At the r2SCAN+rVV10 level, an atomically thin sheet of Ge8S3Se3Te2 (space group Cm, monoclinic) (2 ML) (remark: doubtful) shows a surface ionization energy of 4.56 eV.
At the DFT (r2SCAN) level, CaMgSb (space group I4/mmm, tetragonal) shows an average volume per atom of 26.8 A^3/atom.
According to DFT (r2SCAN), Y3Mg3Co (space group Fd-3m, cubic) has a real permittivity ε′ at 633 nm of -8.8 and an ε_2 at 633 nm of 14.
According to DFT (r2SCAN), magnesium metaborate (space group P21/c, monoclinic) has a formation energy per atom of -2.72 eV per atom.
According to r2SCAN+rVV10, FeP2(010) (Pnnm) on PbS(111) (Fm-3m) has an ideal work of separation of 0.406 J m⁻², a closest atomic contact across the interface of 2.88 angstrom and an interfacial dipole energy of 1.19 eV.
At the r2SCAN+rVV10 level, La4GeBiTe2 (space group P2/m, monoclinic) shows an occupied Ge 4p band centre relative to E_F of -1.36 eV, a n(Bi 6s) per atom summed over filled states of 1.5, an occupied Bi 6s band centre relative to E_F of -10.76 eV, a n(Bi 6p) per atom summed over filled states of 3.6, an occupied Bi 6p band centre relative to E_F of -2.20 eV and a n(Te 5s) per atom summed over filled states of 1.6.
According to DFT (r2SCAN), Ti3NiAl2N (space group Fd-3m) has a mean Ti Bader volume of 10.7 Å3, a mean Ni Bader volume of 24.4 Å3, a mean Al Bader volume of 11.3 Å3 and a mean N Bader volume of 11.7 Å3.
According to DFT (r2SCAN), Sr2ZnAsN (space group P21/m, monoclinic) has an average volume per atom of 22.6 A^3/atom.
At the HSEsol level, GeSi2Se6 (space group C2/c, monoclinic) shows a net magnetic moment μ of 0.00 μB/atom.
According to PET-OMat-S (machine-learned potential), Ta4ReWMn2 (space group Pmm2) has an average volume per atom of 15.6 A^3/atom.
According to SOGGA, Cs2NiRhS4 (space group P2/m, monoclinic) (superlattice period 1 + 1) (remark: doubtful: it includes the strain energy of another functional's geometry) has a formation energy per atom of -0.61 eV per atom.
According to HSE12, CdZn4STe4 (space group Imm2, orthorhombic) has a calculated band-gap energy of 2.21 eV.
According to PBEsol + SOC, Bi2SbTe (space group R-3m) has a superconducting energy gap of 0.39 meV, a relative spread of the superconducting gap of 41 %, a λ_L of 38 nm, a ξ of 340 nm, a phonon-enhanced Sommerfeld coefficient of 8.0 mJ/(K² mol of formula units) and a DOS at E_F summed over both spin channels of 0.49 per eV per atom.
According to r2SCAN+rVV10, Au4GeBi5 (space group C2/m, monoclinic) has a real permittivity ε′ at 633 nm of -19 and an ε_2 at 633 nm of 22.
According to PET-OMat-S (machine-learned potential), Y2RuCo3 (space group R-3m, rhombohedral) (remark: without LO-TO splitting) has a highest phonon wavenumber at q = 0 (without LO–TO splitting) of 237 cm^-1.
According to r2SCAN+rVV10, RbBi2Br7 (space group P-1, triclinic) has an rms atomic displacement of rubidium per Cartesian direction at 0 K of 0.072 angstrom, an rms atomic displacement of bismuth per Cartesian direction at 0 K of 0.041 angstrom and an rms atomic displacement of bromine per Cartesian direction at 0 K of 0.059 angstrom.
According to DFT (r2SCAN), Ag5Al3 (space group C2/m, monoclinic) has a superconducting transition temperature for μ* = 0.10 of 0.00 K and a superconducting transition temperature for μ* = 0.16 of 0.00 K.
At the r2SCAN and r2SCAN+rVV10 level, AgZn2InTe4 (space group I-42m, tetragonal) shows a frequency of the highest polar LO mode of 193 cm^-1.
At the DFT-PBEsol level, Pb4SSe2Te (space group P4/mmm, tetragonal) shows a bulk elastic modulus of 52 GPa.
At the DFT (r2SCAN) level, KCr(SeO4)2 (space group C2/m, monoclinic) shows a NN Se–O separation of 1.61 angstrom, a NN Cr–O separation of 1.95 angstrom and a NN K–O separation of 2.81 angstrom.
At the r2SCAN+rVV10 level, Pm-3m TiRe(110) on C2/m Al2O3(100) shows a closest atomic contact across the interface of 2.26 angstrom and an interfacial dipole energy of 1.43 eV.
According to revTPSS, Co3Si (space group P63/mmc) has a ρ of 8.46 g cm⁻³ and a DOS at the Fermi level of 1.02 per eV per atom.
According to DFT (r2SCAN), LaNi2SnN (space group Cmcm) has a calculated band-gap energy of 0.00 eV.
According to vdW-DF, the neutral O self-interstitial (O_i) in IrIn2BiO8 (space group Cmmm, orthorhombic) (simulation box of 24 atoms) (remark: not the ground state; doubtful: the moment doesn't fit the electron count, so bands are partly filled on this k-mesh) has a net spin magnetisation per cell of 3.346 Bohr magnetons and a maximum site-projected spin moment of 0.828 Bohr magnetons.
At the r2SCAN+rVV10 level, RhSeF (space group P3m1) shows an averaged Rh self-IFC of 292 N/m, an averaged Se self-IFC of 236 N/m and an averaged F self-IFC of 68 N/m.
At the DFT (r2SCAN) level, LaSc2S3 (space group P-3m1) shows a D(E_F) of 0.55 per eV per atom.
According to DFT (r2SCAN), Zr6ZnBi2 (space group P-62m, hexagonal) has an average volume per atom of 22.8 A^3/atom.
According to r2SCAN+rVV10, W3MoTe2Se4S2 (space group P3m1, trigonal) has a Pugh's ductility index (B/G) of 1.41, a speed of longitudinal sound waves of 3.47 km/s, a transverse elastic wave velocity v_t of 2.09 km/s, a Debye sound velocity v_D of 2.32 km/s, a T_D of 249 K and a theoretical minimum κ_L of 0.56 W/(m K).
According to r2SCAN + SOC, holes in Ba2Zn2Bi2O (space group P63/mmc) (remark: The undoped crystal's own electrons and holes change the coefficient by 10 μV/K or more up to 10¹⁸ per cm³ at 300 K, up to 10¹⁹ at 600 K and up to 10²⁰ at 900 K, and the second set's often at heavier doping and lower temperature too. Those values, of which some even have their sign reversed, hang on the gap, and on giving electrons and holes the same relaxation time. r2SCAN can close a real gap) has an absolute Seebeck coefficient S(T = 600 K) at doping level N = 1e+19 cm⁻³ of 123 uV/K and an absolute Seebeck coefficient S(T = 600 K) at doping level N = 1e+20 cm⁻³ of 94 uV/K.
At the r2SCAN+rVV10 level, P63/mmc C(0001) on P63mc GaN(0001)A shows a closest atomic contact across the interface of 1.51 angstrom.
At the hybrid DFT (HSE06) level, BaY2Te4 (space group Pnma) shows an ε_∞ of 7.18, a RI of 2.68, a double refraction of 0.064, a reflectivity below the band gap of 0.208 and an α_e of 39.7 Å³ per formula unit.
According to DFT (r2SCAN), Rh2TiAl (space group Fm-3m, cubic) (remark: elastically unstable) has an elastic constant C11 of 185 GPa, an elastic constant C12 of 229 GPa and an elastic constant C44 of 103 GPa.